DFT results

* Mg2ScPd2 (C2/m), +0.8% uniaxial strain parallel to [001]: DFT-HSE06 (remark: doubtful: the k-mesh, or the interpolation on it, may be too coarse) near-Fermi-level density of states (DOS, window half-width ≈ 0.2 eV) 0.331 states/eV per atom
* C21H25NO6 (P1): r²SCAN+rVV10 shifted to the HSE06 gap static refractive index n(0) 1.67, electronic dielectric constant 2.78, real refractive index (589 nm) 1.70, long-wavelength birefringence 0.148, birefringence Δn at 589 nm 0.178, Abbe number V_d 27
* pakhomovskyite (Co3(PO4)2·8H2O): r²SCAN+U+rVV10 paramagnetic Curie–Weiss temperature -2.7 K
* ZnMn5Cl12 (C2/m): r²SCAN+U+rVV10 ΔE_f -1.58 eV per atom
* Cs5CoO2Te (P4/mmm): r²SCAN+rVV10 computed VBM–CBM gap 0.51 eV
* zinc-blende TiC (F-43m), neutral Ti vacancy, 54-atom cell, Ti-rich: SevenNet-0 (machine-learned potential) formation energy 6.94 eV
* TlAlGeS3 (P2_1/m), germanium vacancy defect: DFT-HSE06 transition level ε(0/-) measured from the VBM 0.01 eV, transition level ε(0/-) measured down from the CBM 1.10 eV, transition level ε(-/2-) measured from the VBM 0.05 eV, transition level ε(-/2-) measured down from the CBM 1.06 eV
* PuZnPN (R-3m): DFT-r2SCAN R(450 nm) 30 %, R(550 nm) 29 %, R(633 nm) 31 %, R(650 nm) 32 %
* Pt3BBi (C2/m): DFT-r2SCAN absolute value of eQV_zz/h at the bismuth nucleus 341 MHz, highest Bi NQR frequency 54.4 MHz
* fcc Al(111) on a trigonal CaCd2As2(0001) substrate: r²SCAN+rVV10 (remark: this method failed a lab check: work of separation) work per unit area to separate the interface into two free surfaces 0.927 J m⁻²
* Sr3Fe2RhO9 (P4/mmm): r²SCAN+U second-order elastic constant C11 298 GPa, second-order elastic constant C12 105 GPa, second-order elastic constant C13 99.7 GPa, second-order elastic constant C33 264 GPa, second-order elastic constant C44 95.6 GPa, second-order elastic constant C66 100 GPa
* Ti3Ta2Nb2 (C2/m): DFT-r2SCAN intraband plasma frequency 3.89 eV, RMS Fermi velocity 2.91 ×10⁵ m/s, ρλ 10.2 ×10⁻¹⁶ Ω m², lowest Drude plasma frequency 3.01 eV, largest intraband plasma frequency 5.01 eV, ρλ product along the best axis 6.33 ×10⁻¹⁶ Ω m²
* cubic ZrB12(110) on an orthorhombic Ca2Ga2O5(010) substrate: r²SCAN+rVV10 (remark: this method failed a lab check: work of separation) work per unit area to separate the interface into two free surfaces 2.65 J m⁻²
* Al4As3Sb (P3m1), lattice fixed to that of Ga4As3Sb: B1WC computed minimum vertical band gap 1.429 eV
* PrRu4As12 (Im-3): DFT-r2SCAN bulk elastic modulus 137 GPa
* Ba6Mg7H26 (Immm): DFT-r2SCAN α_e 2.17, polaronic binding energy of a conduction electron 219 meV, hole Fröhlich coupling constant 3.53, E_bind of the hole polaron 362 meV, mean longitudinal optical phonon energy 98 meV
* BeHgZn2Se4 (R3m): DFT-HSE06 m_e* 0.13 mₑ
* C16H16O5 (P2_1): r²SCAN+rVV10 electron DOS mass m_de 8.6 mₑ, CB effective density of states at 300 K 6.3e+20 cm⁻³, CB1–CB2 separation 0.00 eV, valence-band hole effective mass 13 mₑ, density-of-states mass m_d* for holes 7.9 mₑ, effective DOS N_v (T = 300 K) 5.6e+20 cm⁻³
* CaRhSn (Pnma): DFT-r2SCAN density of electronic states at ε_F 0.58 per eV per atom
* YMg2Au (F-43m): DFT-r2SCAN unscreened intraband plasma energy 3.42 eV, lowest plasmon frequency 12.12 eV, −Re(ε)/Im(ε) at a wavelength of 633 nm 0.26, percentage of solar radiation absorbed by an opaque slab 45 %, visible transmittance T_vis at a film thickness of 10 nm 43 %, mean interband ε″ (800–2500 nm) 36
* Sc10Ge6C (P-31m), (10-11) surface, ending in Ge over Sc and Sc: DFT-r2SCAN work function φ 4.06 eV
* CsY(SeO4)2 (P-3m1), self-trapped electron: DFT-r2SCAN (remark: The perfect crystal gains by a distortion that a defect or a carrier set off in another calculation, so it is probably unstable at 0 K, and these numbers are for the undistorted form) trapping energy E_trap 1.61 eV, E_c − E_t 4.16 eV, lattice deformation energy 2.55 eV, barrier height for site-to-site hopping 1.04 eV
* Sc3AgIr2 (P-3m1): WC near-Fermi-level density of states (DOS, window half-width ≈ 0.4 eV) 0.502 states/eV per atom
* YSc2In3Se6 (C2/m), indium vacancy defect, Wyckoff position 4h (0, 0.16, 0.5), at the chemical potential limit most favourable to the defect: r²SCAN+rVV10 with HSE06 band edges (remark: Its formation energy is below zero at every Fermi level, so either the crystal takes up this defect in bulk, or a competing phase that would limit it isn't listed) formation energy with the Fermi level at midgap -0.56 eV